Calculated properties

r2SCAN+U gives monoclinic Ba2Cr2CuF14 (space group C2/c, #15) a volume of the conventional unit cell (76 atoms) of 1074 Å³.
DFT (r2SCAN) predicts that CoPd3 (space group Pnma) has a volume of the conventional unit cell of 228.2 Å³, a number of atoms in the cell of 16 and a volume per atom of 14.26 Å³.